{"formula": "bismuth oxyselenide", "sg": "#15", "case": "bismuth on the selenium site (Bi_{Se})", "xc": "r²SCAN+rVV10 with HSE06 band edges", "remark": "further charges may be stable", "zero-phonon energy for hole capture at a centre of charge -1 [eV]": 1.06, "dFC (hole capture, initial charge state -1) [eV]": 0.37, "mean phonon energy of the q → q + 1 hole-capture transition with q = -1 [meV]": 22, "Huang–Rhys factor S (lower bound, hole capture, q = -1)": 16.6, "classical NMP hole-capture barrier (initial charge state -1) [eV]": 0.32, "photoluminescence peak energy for radiative recombination of a valence-band hole with the defect in charge state -1 [eV]": 0.69}
{"formula": "Mg2P2Se6", "sg": "#148", "case": "antimony incorporated on the selenium sublattice (Sb_{Se})", "xc": "r²SCAN+rVV10 with HSE06 band edges", "ZPL energy for electron capture by the 0 charge state [eV]": 1.54, "relaxation energy for electron capture in charge state 0 [eV]": 0.41, "mean phonon energy Eph for capture of an electron by the 0 charge state [meV]": 32, "lower limit of the Huang-Rhys parameter for electron capture at q = 0": 13.0, "peak emission energy Eem for electron capture at charge 0 (if radiative) [eV]": 1.13}
{"formula": "AgGaS2", "sg": "Pna21", "case": "interstitial Ga", "xc": "r²SCAN with HSE06 band edges", "remark": "further charges may be stable", "ZPL energy for electron capture by the +2 charge state [eV]": 1.90, "relaxation energy for electron capture in charge state +2 [eV]": 0.35, "mean phonon energy Eph for capture of an electron by the +2 charge state [meV]": 27, "lower limit of the Huang-Rhys parameter for electron capture at q = +2": 13.0, "configuration-coordinate crossing-point barrier for electron capture by the +2 charge state [eV]": 1.69, "peak emission energy Eem for electron capture at charge +2 (if radiative) [eV]": 1.54}
{"formula": "rubidium bisulfate", "sg": "#7", "case": "fluorine incorporated on the oxygen sublattice (F_{O}), Wyckoff site 2a, x = 0.84, y = 0.49, z = 0.94", "xc": "r²SCAN with HSE06 band edges", "ZPL energy for electron capture by the 0 charge state [eV]": 3.43, "relaxation energy for electron capture in charge state 0 [eV]": 2.11, "mean phonon energy Eph for capture of an electron by the 0 charge state [meV]": 78, "configuration-coordinate crossing-point barrier for electron capture by the 0 charge state [eV]": 0.21, "peak emission energy Eem for electron capture at charge 0 (if radiative) [eV]": 1.32, "luminescence band width at 300 K for capture of an electron by the defect with charge 0 [eV]": 1.00}
{"formula": "Ca3Al2P4", "sg": "#15", "case": "carbon incorporated on the phosphorus sublattice (C_{P}), 8f site at (0.16, 0.09, 0.94)", "xc": "r²SCAN with HSE06 band edges", "ZPL energy for electron capture by the 0 charge state [eV]": 1.60, "relaxation energy for electron capture in charge state 0 [eV]": 0.44, "mean phonon energy Eph for capture of an electron by the 0 charge state [meV]": 37, "lower limit of the Huang-Rhys parameter for electron capture at q = 0": 11.8, "configuration-coordinate crossing-point barrier for electron capture by the 0 charge state [eV]": 0.76, "peak emission energy Eem for electron capture at charge 0 (if radiative) [eV]": 1.16}
{"formula": "Ca2BiF", "sg": "P21/c", "case": "Ca vacancy, site 4e at 0.04 0.24 0.38", "xc": "r²SCAN+rVV10 with HSE06 band edges", "remark": "further charges may be stable", "ZPL energy for electron capture by the -1 charge state [eV]": 1.23, "relaxation energy for electron capture in charge state -1 [eV]": 0.47, "mean phonon energy Eph for capture of an electron by the -1 charge state [meV]": 23, "lower limit of the Huang-Rhys parameter for electron capture at q = -1": 20.5, "configuration-coordinate crossing-point barrier for electron capture by the -1 charge state [eV]": 0.32, "peak emission energy Eem for electron capture at charge -1 (if radiative) [eV]": 0.77}
{"formula": "BiIrSe", "sg": "#198", "case": "bismuth-site vacancy (V_{Bi})", "xc": "r²SCAN with HSE06 band edges", "ZPL energy for electron capture by the +1 charge state [eV]": 0.59, "relaxation energy for electron capture in charge state +1 [eV]": 0.06, "peak emission energy Eem for electron capture at charge +1 (if radiative) [eV]": 0.53, "luminescence band width at 300 K for capture of an electron by the defect with charge +1 [eV]": 0.13}
{"formula": "CoSbS3", "sg": "#62", "case": "fluorine incorporated on the sulfur sublattice (F_{S}), 4c site (0.28, 0.25, 0.21)", "xc": "r²SCAN with HSE06 band edges", "zero-phonon energy for hole capture at a centre of charge 0 [eV]": 0.60, "dFC (hole capture, initial charge state 0) [eV]": 0.28, "mean phonon energy of the q → q + 1 hole-capture transition with q = 0 [meV]": 17, "Huang–Rhys factor S (lower bound, hole capture, q = 0)": 17.1, "classical NMP hole-capture barrier (initial charge state 0) [eV]": 0.09, "photoluminescence peak energy for radiative recombination of a valence-band hole with the defect in charge state 0 [eV]": 0.32}
{"formula": "B3 beryllium telluride", "case": "fluorine incorporated on the tellurium sublattice (F_{Te})", "xc": "r²SCAN with HSE06 band edges", "zero-phonon energy for hole capture at a centre of charge 0 [eV]": 1.80, "dFC (hole capture, initial charge state 0) [eV]": 0.40, "mean phonon energy of the q → q + 1 hole-capture transition with q = 0 [meV]": 41, "Huang–Rhys factor S (lower bound, hole capture, q = 0)": 9.8, "classical NMP hole-capture barrier (initial charge state 0) [eV]": 1.22, "photoluminescence peak energy for radiative recombination of a valence-band hole with the defect in charge state 0 [eV]": 1.40}
{"formula": "rhombohedral LaAlO3", "sg": "R-3c", "case": "La vacancy", "xc": "r²SCAN with HSE06 band edges", "ZPL energy for electron capture by the -2 charge state [eV]": 4.05, "relaxation energy for electron capture in charge state -2 [eV]": 1.14, "mean phonon energy Eph for capture of an electron by the -2 charge state [meV]": 61, "lower limit of the Huang-Rhys parameter for electron capture at q = -2": 18.7, "configuration-coordinate crossing-point barrier for electron capture by the -2 charge state [eV]": 1.87, "peak emission energy Eem for electron capture at charge -2 (if radiative) [eV]": 2.91}
{"formula": "BiSbTe3", "sg": "#10", "case": "tellurium on the bismuth site (Te_{Bi})", "xc": "r²SCAN+rVV10 with HSE06 band edges", "remark": "further charges may be stable", "ZPL energy for electron capture by the 0 charge state [eV]": 0.35, "relaxation energy for electron capture in charge state 0 [eV]": 0.30, "mean phonon energy Eph for capture of an electron by the 0 charge state [meV]": 8, "lower limit of the Huang-Rhys parameter for electron capture at q = 0": 35.2, "configuration-coordinate crossing-point barrier for electron capture by the 0 charge state [eV]": 0.00}
{"formula": "ordered Zr0.5Ti0.5O2", "sg": "#13", "case": "niobium incorporated on the zirconium sublattice (Nb_{Zr})", "xc": "r²SCAN with HSE06 band edges", "remark": "further charges may be stable", "zero-phonon energy for hole capture at a centre of charge 0 [eV]": 3.46, "dFC (hole capture, initial charge state 0) [eV]": 0.74, "mean phonon energy of the q → q + 1 hole-capture transition with q = 0 [meV]": 79, "Huang–Rhys factor S (lower bound, hole capture, q = 0)": 9.4, "photoluminescence peak energy for radiative recombination of a valence-band hole with the defect in charge state 0 [eV]": 2.73}
{"formula": "NaRhZrO4", "sg": "#74", "case": "nitrogen incorporated on the oxygen sublattice (N_{O}), Wyckoff site 8h, x = 0, y = 0.05, z = 0.25", "xc": "r²SCAN with HSE06 band edges", "zero-phonon energy for hole capture at a centre of charge -1 [eV]": 1.80}
{"formula": "Nb3TeI7", "sg": "#156", "case": "fluorine incorporated on the iodine sublattice (F_{I}), Wyckoff 3d, x = 0.83, y = 0.17, z = 0.74", "xc": "r²SCAN+rVV10 with HSE06 band edges", "ZPL energy for electron capture by the +1 charge state [eV]": 0.91, "relaxation energy for electron capture in charge state +1 [eV]": 0.22, "mean phonon energy Eph for capture of an electron by the +1 charge state [meV]": 25, "peak emission energy Eem for electron capture at charge +1 (if radiative) [eV]": 0.69}
{"formula": "magnesium orthovanadate", "sg": "#166", "case": "molybdenum incorporated on the vanadium sublattice (Mo_{V})", "xc": "r²SCAN with HSE06 band edges", "remark": "further charges may be stable", "zero-phonon energy for hole capture at a centre of charge 0 [eV]": 3.91}
{"formula": "Y3CuO6", "sg": "#2", "case": "magnesium incorporated on the yttrium sublattice (Mg_{Y}), 2i site at (0.39, 0.47, 0.73)", "xc": "r²SCAN with HSE06 band edges", "remark": "further charges may be stable", "ZPL energy for electron capture by the 0 charge state [eV]": 1.18, "relaxation energy for electron capture in charge state 0 [eV]": 0.99, "mean phonon energy Eph for capture of an electron by the 0 charge state [meV]": 45, "lower limit of the Huang-Rhys parameter for electron capture at q = 0": 21.8, "configuration-coordinate crossing-point barrier for electron capture by the 0 charge state [eV]": 0.01}
{"formula": "CuZn2AlSe4", "sg": "I-42m", "case": "F on Se's site", "xc": "r²SCAN with HSE06 band edges", "zero-phonon energy for hole capture at a centre of charge -1 [eV]": 1.20, "dFC (hole capture, initial charge state -1) [eV]": 0.44, "mean phonon energy of the q → q + 1 hole-capture transition with q = -1 [meV]": 16, "Huang–Rhys factor S (lower bound, hole capture, q = -1)": 26.9, "classical NMP hole-capture barrier (initial charge state -1) [eV]": 0.33, "photoluminescence peak energy for radiative recombination of a valence-band hole with the defect in charge state -1 [eV]": 0.76}
{"formula": "beta-beryllia", "case": "beryllium interstitial (Be_{i})", "xc": "r²SCAN with HSE06 band edges", "remark": "further charges may be stable", "zero-phonon energy for hole capture at a centre of charge +1 [eV]": 6.73, "dFC (hole capture, initial charge state +1) [eV]": 2.36, "mean phonon energy of the q → q + 1 hole-capture transition with q = +1 [meV]": 95, "Huang–Rhys factor S (lower bound, hole capture, q = +1)": 24.8, "classical NMP hole-capture barrier (initial charge state +1) [eV]": 2.03, "photoluminescence peak energy for radiative recombination of a valence-band hole with the defect in charge state +1 [eV]": 4.38}
{"formula": "tetragonal barium titanium oxide", "sg": "#99", "case": "copper incorporated on the barium sublattice (Cu_{Ba})", "xc": "r²SCAN with HSE06 band edges", "remark": "By its imaginary polar vibration the perfect crystal would distort at 0 K, and these numbers are for the undistorted form", "ZPL energy for electron capture by the +1 charge state [eV]": 1.93, "relaxation energy for electron capture in charge state +1 [eV]": 1.03, "mean phonon energy Eph for capture of an electron by the +1 charge state [meV]": 71, "lower limit of the Huang-Rhys parameter for electron capture at q = +1": 14.5, "configuration-coordinate crossing-point barrier for electron capture by the +1 charge state [eV]": 0.20, "peak emission energy Eem for electron capture at charge +1 (if radiative) [eV]": 0.91}
{"formula": "Ca3In2As4", "sg": "#58", "case": "indium interstitial (In_{i})", "xc": "r²SCAN+rVV10 with HSE06 band edges", "ZPL energy for electron capture by the +2 charge state [eV]": 0.57, "relaxation energy for electron capture in charge state +2 [eV]": 0.26, "peak emission energy Eem for electron capture at charge +2 (if radiative) [eV]": 0.31, "luminescence band width at 300 K for capture of an electron by the defect with charge +2 [eV]": 0.28}
{"formula": "nowackiite (Cu6Zn3As4S12)", "case": "selenium incorporated on the arsenic sublattice (Se_{As}), 9b (0.16, 0.12, 1.0)", "xc": "r²SCAN with HSE06 band edges", "remark": "further charges may be stable", "ZPL energy for electron capture by the 0 charge state [eV]": 0.88, "relaxation energy for electron capture in charge state 0 [eV]": 0.25, "mean phonon energy Eph for capture of an electron by the 0 charge state [meV]": 25, "lower limit of the Huang-Rhys parameter for electron capture at q = 0": 9.9, "configuration-coordinate crossing-point barrier for electron capture by the 0 charge state [eV]": 0.40, "peak emission energy Eem for electron capture at charge 0 (if radiative) [eV]": 0.63}
{"formula": "Zn2GaPN4", "sg": "#82", "case": "nitrogen on the zinc site (N_{Zn}), Wyckoff site 2a, x = 0, y = 0, z = 0", "xc": "r²SCAN with HSE06 band edges", "remark": "further charges may be stable", "ZPL energy for electron capture by the +1 charge state [eV]": 2.35, "relaxation energy for electron capture in charge state +1 [eV]": 0.76, "mean phonon energy Eph for capture of an electron by the +1 charge state [meV]": 70, "lower limit of the Huang-Rhys parameter for electron capture at q = +1": 10.9, "configuration-coordinate crossing-point barrier for electron capture by the +1 charge state [eV]": 0.82, "peak emission energy Eem for electron capture at charge +1 (if radiative) [eV]": 1.58}
{"formula": "Ca5Ga2As6", "sg": "#55", "case": "arsenic-site vacancy (V_{As}), Wyckoff site 4h, x = 0.02, y = 0.41, z = 0.5", "xc": "r²SCAN with HSE06 band edges", "ZPL energy for electron capture by the +1 charge state [eV]": 0.36, "configuration-coordinate crossing-point barrier for electron capture by the +1 charge state [eV]": 0.00}
{"formula": "La2W2O9", "sg": "#2", "case": "zirconium incorporated on the lanthanum sublattice (Zr_{La}), 2i site at (0.34, 0.85, 0.74)", "xc": "r²SCAN with HSE06 band edges", "remark": "further charges may be stable", "zero-phonon energy for hole capture at a centre of charge 0 [eV]": 3.60, "dFC (hole capture, initial charge state 0) [eV]": 0.92, "mean phonon energy of the q → q + 1 hole-capture transition with q = 0 [meV]": 75, "Huang–Rhys factor S (lower bound, hole capture, q = 0)": 12.2, "classical NMP hole-capture barrier (initial charge state 0) [eV]": 1.94, "photoluminescence peak energy for radiative recombination of a valence-band hole with the defect in charge state 0 [eV]": 2.68}
{"formula": "rutile titania", "sg": "#136", "case": "hydrogen in an interstitial position (H_{i})", "xc": "r²SCAN with HSE06 band edges", "remark": "further charges may be stable", "zero-phonon energy for hole capture at a centre of charge 0 [eV]": 3.22, "dFC (hole capture, initial charge state 0) [eV]": 0.66, "mean phonon energy of the q → q + 1 hole-capture transition with q = 0 [meV]": 83, "Huang–Rhys factor S (lower bound, hole capture, q = 0)": 8.0, "classical NMP hole-capture barrier (initial charge state 0) [eV]": 2.47, "photoluminescence peak energy for radiative recombination of a valence-band hole with the defect in charge state 0 [eV]": 2.56}
{"formula": "ordered CdTe0.2S0.8", "sg": "#119", "case": "chromium incorporated on the cadmium sublattice (Cr_{Cd}), Wyckoff site 2a, x = 0, y = 0, z = 0", "xc": "r²SCAN+rVV10 with HSE06 band edges", "ZPL energy for electron capture by the +1 charge state [eV]": 0.98, "relaxation energy for electron capture in charge state +1 [eV]": 0.39, "mean phonon energy Eph for capture of an electron by the +1 charge state [meV]": 33, "lower limit of the Huang-Rhys parameter for electron capture at q = +1": 12.0, "configuration-coordinate crossing-point barrier for electron capture by the +1 charge state [eV]": 0.22, "peak emission energy Eem for electron capture at charge +1 (if radiative) [eV]": 0.59}
{"formula": "h-boron nitride", "sg": "#194", "case": "arsenic incorporated on the nitrogen sublattice (As_{N})", "xc": "HSE06 hybrid DFT", "remark": "further charges may be stable", "ZPL energy for electron capture by the +1 charge state [eV]": 4.93, "relaxation energy for electron capture in charge state +1 [eV]": 0.58, "peak emission energy Eem for electron capture at charge +1 (if radiative) [eV]": 4.35, "luminescence band width at 300 K for capture of an electron by the defect with charge +1 [eV]": 0.59}
{"formula": "normal spinel magnesium orthotitanate", "case": "praseodymium incorporated on the magnesium sublattice (Pr_{Mg})", "xc": "r²SCAN with HSE06 band edges", "remark": "further charges may be stable", "zero-phonon energy for hole capture at a centre of charge 0 [eV]": 5.21, "dFC (hole capture, initial charge state 0) [eV]": 0.81, "mean phonon energy of the q → q + 1 hole-capture transition with q = 0 [meV]": 73, "Huang–Rhys factor S (lower bound, hole capture, q = 0)": 11.1, "classical NMP hole-capture barrier (initial charge state 0) [eV]": 6.00, "photoluminescence peak energy for radiative recombination of a valence-band hole with the defect in charge state 0 [eV]": 4.40}
{"formula": "K3Cd2SbO6", "sg": "C2/m", "case": "W on Sb's site", "xc": "r²SCAN with HSE06 band edges", "remark": "further charges may be stable", "zero-phonon energy for hole capture at a centre of charge 0 [eV]": 2.90, "dFC (hole capture, initial charge state 0) [eV]": 0.78, "mean phonon energy of the q → q + 1 hole-capture transition with q = 0 [meV]": 68, "Huang–Rhys factor S (lower bound, hole capture, q = 0)": 11.5, "classical NMP hole-capture barrier (initial charge state 0) [eV]": 1.45, "photoluminescence peak energy for radiative recombination of a valence-band hole with the defect in charge state 0 [eV]": 2.12}
{"formula": "Bi(HSeO3)(SeO3)", "sg": "#9", "case": "zirconium incorporated on the bismuth sublattice (Zr_{Bi})", "xc": "r²SCAN+rVV10 with HSE06 band edges", "ZPL energy for electron capture by the 0 charge state [eV]": 2.47, "relaxation energy for electron capture in charge state 0 [eV]": 1.17, "mean phonon energy Eph for capture of an electron by the 0 charge state [meV]": 64, "configuration-coordinate crossing-point barrier for electron capture by the 0 charge state [eV]": 0.36, "peak emission energy Eem for electron capture at charge 0 (if radiative) [eV]": 1.30, "luminescence band width at 300 K for capture of an electron by the defect with charge 0 [eV]": 0.70}
{"formula": "BaHf(BO3)2", "sg": "#167", "case": "oxygen interstitial (O_{i})", "xc": "r²SCAN with HSE06 band edges", "remark": "further charges may be stable", "ZPL energy for electron capture by the 0 charge state [eV]": 4.40, "relaxation energy for electron capture in charge state 0 [eV]": 4.40}
{"formula": "rhombohedral aluminum trifluoride", "case": "magnesium incorporated on the aluminum sublattice (Mg_{Al})", "xc": "r²SCAN with HSE06 band edges", "remark": "further charges may be stable", "ZPL energy for electron capture by the 0 charge state [eV]": 7.34, "relaxation energy for electron capture in charge state 0 [eV]": 2.20, "mean phonon energy Eph for capture of an electron by the 0 charge state [meV]": 57, "lower limit of the Huang-Rhys parameter for electron capture at q = 0": 38.8, "configuration-coordinate crossing-point barrier for electron capture by the 0 charge state [eV]": 3.01, "peak emission energy Eem for electron capture at charge 0 (if radiative) [eV]": 5.14}